DFT results

Crystal; Symmetry; Method; Result
Y3Co3Ga8; Immm; r2SCAN meta-GGA; unit cell volume (28 atoms) 476.8 Å³
rocksalt MgS; -; HSE06+D3; unit cell volume (8 atoms) 133.8 Å³
KHf4Nb8C8Se8; P3m1; r2SCAN meta-GGA; "unit cell volume 538.5 Å³; number of atoms in the cell 29"
La4Bi3Te; Fmmm; PET-OMAD-S (machine-learned potential); "cell volume V (32 atoms) 1125 Å³; volume per atom 35.16 Å³"
Ti3CN2; C2/m; DFT (PBEsol); "volume of the unit cell 227.4 Å³; number of atoms in the cell 24"
BeZn4Se3Te2; Imm2; r2SCAN meta-GGA; "cell volume 476.6 Å³; number of formula units Z 2"
SbAs; C2/m; DFT (PBE); "volume of the unit cell 215.4 Å³; number of atoms in the cell 8"
NaLi2Np3Se6; C2/m; r2SCAN meta-GGA; "unit cell volume 613.9 Å³; number of formula units Z 2"
WPdSi2; P4/mmm; SG4; "unit cell volume 55.27 Å³; number of atoms in the cell 4; volume per atom 13.82 Å³"
KLaO2; P63/mmc; SevenNet-l3i5 (machine-learned potential); "conventional cell volume 152.3 Å³; number of formula units Z 2; volume per atom 19.03 Å³"
ZnZrO3; I4/mcm; BLYP; "conventional cell volume 263.8 Å³; number of formula units Z 4; volume per atom 13.19 Å³"
Sn3C2Ge; Cm; DFT (PBEsol); "volume of the unit cell 465.5 Å³; number of formula units Z 4; volume per atom 19.40 Å³"
V5Mo2; I4/mmm; r2SCAN+rVV10; "cell volume 193.4 Å³; number of atoms in the cell 14; volume per atom 13.82 Å³"
HfTaCSi; R3m; DFT-LDA; "unit cell volume (hexagonal axes) 169.9 Å³; number of atoms in the cell 12"
spinel MgRh2O4; -; r2SCANh; unit cell volume (56 atoms) 617.7 Å³
HfTi3O8; C222; SevenNet-l3i5 (machine-learned potential); "cell volume V (24 atoms) 296.4 Å³; volume per atom 12.35 Å³"
W3Co3Ge2Si; P-62m; PET-OMat-S (machine-learned potential); "cell volume V (Z = 1) 119.1 Å³; volume per atom 13.23 Å³"
HBr; I4mm; PET-OMAD-S+D3(BJ) (machine-learned potential); "cell volume 84.03 Å³; number of formula units Z 2; volume per atom 21.01 Å³"
Li6OF4; C2/m; r2SCAN meta-GGA; "unit cell volume 188.1 Å³; number of formula units Z 2; volume per atom 8.550 Å³"
NaCa4(BO3)3; Ama2; r2SCAN meta-GGA; unit cell volume (Z = 4) 772.5 Å³
half-Heusler TiPtGe; F-43m; r2SCAN meta-GGA; "cell volume (12 atoms) 210.5 Å³; volume per atom 17.54 Å³"
HfH3; Pm-3n; r2SCAN meta-GGA; "unit-cell volume 54.72 Å³; number of formula units Z 2"
InHBr2; P63/mmc; HSE06+D3; "volume of the conventional unit cell 171.4 Å³; number of atoms in the cell 8"
LiEuYF6; P312; r2SCAN meta-GGA; "unit cell volume 137.8 Å³; number of atoms in the cell 9"